First-principles data

## Ti7SiN8 in #225
r2SCAN results
mean phonon frequency (Ti): 255 cm-1
mean phonon frequency (Si): 337 cm-1
mean phonon frequency (N): 533 cm-1

## Ba3GdInS6 in #167
r2SCAN+rVV10 results
mean phonon frequency (Ba): 88 cm-1
mean phonon frequency (Gd): 108 cm-1
mean phonon frequency (In): 126 cm-1
mean phonon frequency (S): 209 cm-1

## hexagonal iron germanide
r2SCAN results
mean phonon frequency (Fe): 219 cm-1
mean phonon frequency (Ge): 159 cm-1

## Ag2W2O7 (silver ditungstate) in #2
r2SCAN results
mean phonon frequency (Ag): 92 cm-1
mean phonon frequency (W): 192 cm-1
mean phonon frequency (O): 456 cm-1

## Ca3Cr2Ti3O12 in Ia-3d
r2SCAN+U results
mean phonon frequency (Ca): 212 cm-1
mean phonon frequency (Cr): 306 cm-1
mean phonon frequency (Ti): 380 cm-1
mean phonon frequency (O): 435 cm-1

## spinel MgSc2Te4
r2SCAN+rVV10 results
mean phonon frequency (Mg): 225 cm-1
mean phonon frequency (Sc): 182 cm-1
mean phonon frequency (Te): 98 cm-1

## Sr4BiNTe in I4mm
r2SCAN+rVV10 results
mean phonon frequency (Sr): 110 cm-1
mean phonon frequency (Bi): 69 cm-1
mean phonon frequency (N): 345 cm-1
mean phonon frequency (Te): 80 cm-1

## VMnAs in #129
r2SCAN results
mean phonon frequency (V): 246 cm-1
mean phonon frequency (Mn): 156 cm-1
mean phonon frequency (As): 188 cm-1

## spodiosite-type Ca2(AsO4)Cl
r2SCAN results
mean phonon frequency (Ca): 198 cm-1
mean phonon frequency (As): 335 cm-1
mean phonon frequency (O): 447 cm-1
mean phonon frequency (Cl): 152 cm-1

## Ca6NbO8 in Fm-3m
r2SCAN results
mean phonon frequency (Ca): 233 cm-1
mean phonon frequency (Nb): 229 cm-1
mean phonon frequency (O): 366 cm-1

## CuAlP2Se6 in #146
r2SCAN+rVV10 results
mean phonon frequency (Cu): 123 cm-1
mean phonon frequency (Al): 248 cm-1
mean phonon frequency (P): 374 cm-1
mean phonon frequency (Se): 145 cm-1

## La3Cu3Sb4 in #220
r2SCAN results
mean phonon frequency (La): 107 cm-1
mean phonon frequency (Cu): 129 cm-1
mean phonon frequency (Sb): 116 cm-1